{"formula": "MoP2(010) surface", "sg": "Cmc21, no. 36", "xc": "r²SCAN", "CO adsorption energy (r2SCAN) [eV]": -1.22}